Simulation summary

Task: estimate the r2SCAN+U result for interstitial Cu in BaDyFe4O7 (P1) (remark: with the framework broken).
Answer: binding energy (BE) of one additional Cu atom -2.09 eV

Q: What does r2SCAN+rVV10 give for interstitial copper (Cu_i) in Hg4MgTe5 (I-4m2, No. 119) (remark: may include the filling of a band)?
A: The binding energy (BE) of one additional Cu atom is -1.24 eV.